First-principles data

a calculation of effective masses (r2SCAN on HSE06's structure, without spin-orbit coupling) run on BaO in F-43m finished: mean hole effective mass mh* = 2.326 m_0, conduction-band density of states effective mass = 0.416 m_0, lightest principal electron mass = 0.421 m_0, electron effective mass in the heaviest direction = 0.421 m_0, splitting between the lowest and next conduction bands at the conduction band minimum = 4.78 eV, m*_DOS,h = 8.13 m_0; vs observed: BaO (phase not stated): electron mass = 0.59 m_e (600 K, Hall mobility)
r2SCAN+rVV10, averaged at 300 K run on Pb3GeTe4 in R3m finished: mean hole effective mass mh* = 0.42 m_0